Calculated properties

With r2SCAN+rVV10 with HSE06 band edges, we obtain for Fm-3m KF(100) on Cmc21 K2S3(010) a valence band discontinuity ΔEv (positive if higher in KF) of -4.17 eV and a conduction band discontinuity ΔEc (positive if higher in KF) of 1.87 eV.

Calculations on a film of CuAlSe2(101) on cubic CdSe(110) with r2SCAN+rVV10 with HSE06 band edges yield a valence band discontinuity ΔEv (positive if higher in CuAlSe2) of 0.405 eV and a conduction band discontinuity ΔEc (positive if higher in CuAlSe2) of 1.32 eV.

Calculations on a film of InSb(110) on Bi2Al4O9(010) with r2SCAN+rVV10 with HSE06 band edges yield a valence band discontinuity ΔEv (positive if higher in InSb) of 2.44 eV and a conduction band discontinuity ΔEc (positive if higher in InSb) of -1.34 eV.

With r2SCAN+rVV10 with dielectric-dependent hybrid r2SCAN band edges, we obtain for a film of ZnSnP2(110) on SiGe(110) (remark: not checked against measurements) a valence band discontinuity ΔEv (positive if higher in ZnSnP2) of -0.64 eV.

Calculations on a film of ZnO(10-10) on AlInN2(010) [wurtzite (10-10)] with r2SCAN+rVV10 with HSE06 band edges yield a valence band discontinuity ΔEv (positive if higher in ZnO) of -0.61 eV and a conduction band discontinuity ΔEc (positive if higher in ZnO) of -0.61 eV.

With r2SCAN+rVV10 with HSE06 band edges, we obtain for a film of RuSi(110) on Si(110) a valence band discontinuity ΔEv (positive if higher in RuSi) of 0.332 eV and a conduction band discontinuity ΔEc (positive if higher in RuSi) of -0.0877 eV.

With r2SCAN+rVV10 with HSE06 band edges, we obtain for a film of Cu3VS4(110) on InSb(110) a valence band discontinuity ΔEv (positive if higher in Cu3VS4) of -0.968 eV and a conduction band discontinuity ΔEc (positive if higher in Cu3VS4) of 0.817 eV.

Calculations on a film of AlP(110) on CuAlSe2(110), coincidence cell 2 with r2SCAN+rVV10 with dielectric-dependent hybrid r2SCAN band edges (remark: this method missed its lab check) yield a valence band discontinuity ΔEv (positive if higher in AlP) of -0.38 eV and a conduction band discontinuity ΔEc (positive if higher in AlP) of -0.39 eV.

With r2SCAN+rVV10 with HSE06 band edges, we obtain for a film of AlSb(110) on PtO2(010) a valence band discontinuity ΔEv (positive if higher in AlSb) of 1.20 eV and a conduction band discontinuity ΔEc (positive if higher in AlSb) of 0.64 eV.

With r2SCAN+rVV10 with HSE06 band edges, we obtain for a film of SrTiO3(110) on cubic LaAlO3(110) a valence band discontinuity ΔEv (positive if higher in SrTiO3) of 0.03 eV and a conduction band discontinuity ΔEc (positive if higher in SrTiO3) of -1.50 eV. Measurements on the interface of SrTiO3 with LaAlO3 find a valence band offset of 0.35 eV (SrTiO3's edge is the higher, LaAlO3 film grown by molecular beam epitaxy on SrTiO3, core-level photoemission).

With r2SCAN+rVV10 with HSE06 band edges, we obtain for a film of Cu2CdSnTe4(101) on InF3(01-12) a valence band discontinuity ΔEv (positive if higher in Cu2CdSnTe4) of 5.41 eV and a conduction band discontinuity ΔEc (positive if higher in Cu2CdSnTe4) of -0.52 eV.

With r2SCAN+rVV10 with HSE06 band edges, we obtain for a film of P(010) on Cu2ZnGeSe4(101) a valence band discontinuity ΔEv (positive if higher in P) of 0.62 eV and a conduction band discontinuity ΔEc (positive if higher in P) of 0.21 eV.

Calculations on a film of SrSi6N8(100) on cubic GeTe(100) with r2SCAN+rVV10 with HSE06 band edges yield a valence band discontinuity ΔEv (positive if higher in SrSi6N8) of -2.47 eV and a conduction band discontinuity ΔEc (positive if higher in SrSi6N8) of 1.69 eV.

Calculations on a film of ZnSnAs2(110) on InGaP2(112) [zincblende (110)], coincidence cell 3 with r2SCAN+rVV10 with HSE06 band edges (remark: not checked against measurements) yield a valence band discontinuity ΔEv (positive if higher in ZnSnAs2) of 0.49 eV and a conduction band discontinuity ΔEc (positive if higher in ZnSnAs2) of -0.65 eV.

Calculations on a film of InSb(110) on BaZnO2(10-10) with r2SCAN+rVV10 with HSE06 band edges yield a valence band discontinuity ΔEv (positive if higher in InSb) of 2.34 eV and a conduction band discontinuity ΔEc (positive if higher in InSb) of -1.55 eV.

Calculations on a film of Ca3WO6(010) on Bi2SiO5(110) with r2SCAN+rVV10 with HSE06 band edges yield a valence band discontinuity ΔEv (positive if higher in Ca3WO6) of -0.76 eV.